Simulation summary

compound & symmetry & case & functional & remark & result \\
\hline
ErGeLi & P-62m & - & r2SCAN & - & ħω_p 0.90 eV; √⟨v_F²⟩ 3.87 ×10⁵ m/s; electrical resistivity times electron MFP 259 ×10⁻¹⁶ Ω m²; plasma frequency along the direction where it is lowest 0.64 eV; largest intraband plasma frequency 1.27 eV; electrical resistivity times electron mean free path (ρ·λ) for transport along the best axis 153 ×10⁻¹⁶ Ω m² \\
Y4Pt2Zn5 & P2/m & - & r2SCAN & - & ratio of absorption cross-section to particle volume for a small sphere suspended in water at wavelengths of 400 to 700 nm 24 μm²/μm³; ratio of absorption cross-section to particle volume for a small sphere suspended in water at wavelengths of 700 to 1350 nm 5.1 μm²/μm³ \\
CrO2 & Pnma & S substituting for O (site 2 of 2), 6.25% S & r2SCAN & - & cell parameter a 9.306 angstrom; b-axis length 2.920 angstrom; c lattice constant 4.715 angstrom; average bond length at the dopant site (3 nearest neighbors) 2.329 angstrom; per-atom volume change ΔV/V0 2.576 % \\
rhombohedral AlLaO3 & R-3c & aluminum–oxygen divacancy (V(Al)–V(O)) & r2SCAN & a level of v_Al–v_O may be missing & (−/2−) double acceptor level above the valence band 3.45 eV; (2−/3−) triple acceptor level above the valence band 3.93 eV \\
Ca2N2Pd & I4/mmm & - & LDA & - & density of states within about 0.2 eV of the Fermi energy 0.839 states/eV per atom \\
Na2Se3 & Pnma & Se-site O, Wyckoff 4c, x = 0.25, y = 0.25, z = 0.84, in the chemical potential limit that most favors the defect & r2SCAN with HSE06 band edges & further charges may be stable & formation energy ΔEf with the Fermi level at the center of the bandgap 1.11 eV \\
Ga4O7Sr & C2/c & - & r2SCAN & - & constant-volume specific heat capacity at 298 K 0.471 J/(g K) \\
CFe2Ga2Sc2 & C2/m & - & r2SCAN & - & logarithmic derivative of the magnetic moment with respect to volume 1.21; incompressibility K 108 GPa \\
AgPS3 & C2/m & - & GW (G₀W₀@r2SCAN) & - & calculated E_gap 2.7 eV \\
GaAl4AsSb4 & Imm2 & at 2 GPa & HSE06 & - & calculated minimum direct band gap 1.399 eV \\
Mn5TaTi4 & P4/mmm & - & r2SCAN with spin–orbit coupling & - & orbital moment of Ta for a-axis magnetisation -0.016 Bohr magnetons \\
In2O8SnTe & Cmmm & absolute temperature 300 K & r2SCAN & - & phonon frequency below which 50% of the heat is carried 82 1/cm; phonon frequency below which 90% of the heat is carried 201 1/cm \\